Computed values

Task: estimate the r2SCAN result for TbMo2SbO9 in C2/c.
Answer: unit cell volume (104 atoms) 1631 Å³